Computed values

r²SCAN gives MnWB (space group Pnma) a ρ × λ (worst axis) of 24.7 ×10⁻¹⁶ Ω m² and a spin polarization P of the electric current of -18 %.

r²SCAN predicts that LaIr4Ga6 (space group P-6m2) has a ρ × λ (worst axis) of 27.4 ×10⁻¹⁶ Ω m².

r²SCAN predicts that BaY4In5 (space group P4/mmm) has a ρ × λ (worst axis) of 72.8 ×10⁻¹⁶ Ω m².

r²SCAN gives Ru2MnTi (space group P4/mmm) a ρ × λ (worst axis) of 19.1 ×10⁻¹⁶ Ω m².